compound	symmetry	case	method	result
ScNbₓTa₁₋ₓO₄ (x = 0.9)	P2/c	random substitutional alloy	HSE06	E_g to the CB edge at the BZ-boundary k-point (0.5, 0, 0) 5.57 eV
HfSe₀.₃₃₃S₂.₆₆₇	P2₁/m	random substitutional alloy	HSE06	E_g to the CB edge at the BZ-boundary k-point (0.5, 0, 0) 2.13 eV; E_g to the CB edge at the BZ-boundary k-point (0.5, 0, −0.5) 2.16 eV